DFT results

tetragonal HgHF [P4/nmm] by PBEsol+D3 => volume of the unit cell 70.92 Å³, number of formula units Z 2, volume per atom 11.82 Å³
tetragonal LaPd2SbAs [P4/nmm] by HSE06 => cell volume V (Z = 2) 211.0 Å³
hcp La [P63/mmc] by PET-OMat-S (machine-learned potential) => volume of the conventional unit cell (2 atoms) 75.29 Å³
orthorhombic InGa2Sb3 [C222] by r²SCAN => cell volume 741.1 Å³, number of atoms in the cell 24, volume per atom 30.88 Å³
monoclinic HfGeO4 [P2_1/c] by r²SCAN => cell volume V (24 atoms) 261.1 Å³, volume per atom 10.88 Å³
cubic Yb [Fm-3m] by rev-vdW-DF2 => cell volume (4 atoms) 133.1 Å³
orthorhombic YAuTi2O6 [Pmn2_1] by PBEsol => unit cell volume 234.2 Å³, number of atoms in the cell 20
La2InGaO6 [R3] by MACE-MPA-0 (machine-learned potential) => unit cell volume (hexagonal axes) 435.6 Å³, number of formula units Z 3, volume per atom 14.52 Å³
monoclinic Mg2Cd3Se2Te3 [Cm] by HSE06 => conventional cell volume 633.3 Å³, number of atoms in the cell 20
Au3CuIn [P21/c] by PET-OMat-S (machine-learned potential) => conventional cell volume (20 atoms) 353.2 Å³
cubic Ga27As26S [F-43m] by r²SCAN => conventional cell volume 4931 Å³, number of formula units Z 4, volume per atom 22.83 Å³
CaGa2O4 [Pna21] by r2SCANh => cell volume V 725.2 Å³, number of formula units Z 8
Cu2ZnTiS4 [I-42m] by PET-MAD-S 1.6 (machine-learned potential) => unit cell volume 301.1 Å³, number of atoms in the cell 16
monoclinic VOF4 [P2_1/m] by r²SCAN => volume of the unit cell 342.2 Å³, number of atoms in the cell 24, volume per atom 14.26 Å³
rhombohedral GaS [R-3m] by PET-OMat-S+D3(BJ) (machine-learned potential) => conventional cell volume (hexagonal axes) 257.8 Å³, number of formula units Z 6
hexagonal KAuTe [P6_3/mmc] by r2SCAN+rVV10 => cell volume (Z = 2) 182.0 Å³, volume per atom 30.34 Å³
trigonal CaZrWO6 [P312] by r²SCAN => volume of the unit cell 121.9 Å³, number of formula units Z 1, volume per atom 13.55 Å³
hexagonal MnIr3 [P6_3/mmc] by PET-OMat-S (machine-learned potential) (remark: not the ground state) => volume of the unit cell (8 atoms) 110.3 Å³, volume per atom 13.79 Å³
trigonal HfZrSe4 [P-3m1] by PBE+D3(BJ) => volume of the conventional unit cell (6 atoms) 145.8 Å³
rhombohedral Ba2AuAl [R3m] by r2SCAN+rVV10 => unit cell volume (hexagonal axes) 480.1 Å³, number of atoms in the cell 12, volume per atom 40.01 Å³
WPdPt [Cmcm] by r2SCAN-L => unit-cell volume 183.4 Å³, number of atoms in the cell 12, volume per atom 15.28 Å³
Ge2SiN4 [Pm] by PET-OMAD-S (machine-learned potential) => unit cell volume (Z = 2) 164.1 Å³
orthorhombic Sc5PdGe2 [Cmcm] by r²SCAN => volume of the conventional unit cell 646.4 Å³, number of atoms in the cell 32
CaMgTl2 [Fm-3m] by PBEsol => unit cell volume 405.4 Å³, number of formula units Z 4
orthorhombic K2Li2TiSe4 [C222] by MS-PBEl => unit cell volume 519.3 Å³, number of atoms in the cell 18, volume per atom 28.85 Å³
tetragonal USn2Bi [P4/mmm] by r²SCAN => volume of the conventional unit cell 107.7 Å³, number of formula units Z 1
tetragonal Mn3Fe2OsPt4 [P4/mmm] by PBE => volume of the unit cell (Z = 1) 141.3 Å³
triclinic RbBi2Br7 [P-1] by r2SCAN+rVV10 => cell volume V 699.0 Å³, number of formula units Z 2, volume per atom 34.95 Å³
monoclinic Rb2CaZn2Se2S2 [Cm] by r²SCAN => unit cell volume (18 atoms) 480.9 Å³, volume per atom 26.72 Å³
trigonal Nb2TiSiC4 [P3m1] by vdW-DF3-opt1 => cell volume V (Z = 1) 102.9 Å³
Bi2AsS [R-3m] by r2SCAN+rVV10 => unit cell volume (hexagonal axes) 309.6 Å³, number of formula units Z 3
tetragonal Co15Al4 [P4/mmm] by SevenNet-l3i5 (machine-learned potential) => cell volume 221.3 Å³, number of formula units Z 1